First-principles data

## TaW5ReS22 (P1)
HSE06+D3 results
conventional cell volume (Z = 1): 597.7 Å³

## NbAlO4 (Cmc21, orthorhombic)
MACE-MPA-0 (machine-learned potential) results
volume of the unit cell (Z = 4): 299.5 Å³

## Sn2CaSrO6 (Fm-3m, cubic)
DFT-LDA results
unit cell volume: 513.3 Å³
number of atoms in the cell: 40

## Mg2TeSe (Pmc21, orthorhombic)
r2SCAN meta-GGA results
unit cell volume: 238.1 Å³
number of atoms in the cell: 8

## Ta7Ge (Pm-3, cubic)
HSE06 hybrid DFT results
volume of the unit cell (8 atoms): 142.5 Å³

## Pb2SrSiCl2 (Immm, orthorhombic)
DFT-LDA results
volume of the unit cell: 346.1 Å³
number of formula units Z: 2

## NiHf2Si2 (C2/m, monoclinic)
SevenNet-0 (machine-learned potential) results
conventional cell volume: 313.0 Å³
number of atoms in the cell: 20
volume per atom: 15.65 Å³

## CrTlF6 (R-3, rhombohedral)
r2SCAN meta-GGA results
unit cell volume (hexagonal axes): 320.5 Å³
number of atoms in the cell: 24
volume per atom: 13.35 Å³